r2SCAN+rVV10 gives BeHfSe2 (#186) a unit-cell volume of 145.6 Å³, a number of atoms in the cell of 8 and a volume per atom of 18.20 Å³. PET-OMAD-S (machine-learned potential) predicts that Ta3Si2 (#127) has a volume of the unit cell (10 atoms) of 154.3 Å³. r²SCAN predicts that Ca2La3Ge3 (P63/mcm) has a volume of the conventional unit cell (16 atoms) of 469.6 Å³. HSE06 gives Tl2SeBr6 (#87) a unit-cell volume (18 atoms) of 594.5 Å³.